Th2CoC2 (I4/mmm) by r2SCAN+rVV10 → volume of the conventional unit cell (Z = 2) 174.4 Å³, volume per atom 17.44 Å³
HgNbO2 (P-6m2) by DFT-r2SCAN → volume of the conventional unit cell 59.40 Å³, number of formula units Z 1
BaMg2Pt (Cmcm) by r2SCAN+rVV10 → volume of the conventional unit cell 422.1 Å³, number of formula units Z 4
W2Si (P-3m1) by DFT-PBEsol → volume of the conventional unit cell 44.10 Å³, number of atoms in the cell 3, volume per atom 14.70 Å³
Cu3Co2Pt4 (C2/m) by DFT-PBEsol → volume of the conventional unit cell 233.1 Å³, number of formula units Z 2, volume per atom 12.95 Å³
TiPtSi (Pnma) by DFT-PBE → volume of the conventional unit cell (Z = 4) 179.9 Å³
AgScS2 (I41md) by DFT-r2SCAN → volume of the conventional unit cell 314.4 Å³, number of atoms in the cell 16
Ra2CrTaO6 (Fm-3m) by DFT-HSE06 → volume of the conventional unit cell (40 atoms) 540.0 Å³
K2PtP2 (Cmcm) by DFT-PBE → volume of the conventional unit cell 573.4 Å³, number of atoms in the cell 20
CFC-13 (Cmc2_1) by MACE-MPA-0+D3(BJ) (machine-learned potential) (remark: doubtful: it relaxed to a cell whose proportions differ from the given one's by over 8%) → volume of the conventional unit cell (Z = 4) 334.5 Å³, volume per atom 16.72 Å³
β-oxygen (O) by r2SCAN+D3(BJ) → volume of the conventional unit cell (hexagonal axes, 6 atoms) 109.3 Å³
KSi6O2N7 (Cm) by DFT-HSE06 → volume of the conventional unit cell (Z = 2) 380.2 Å³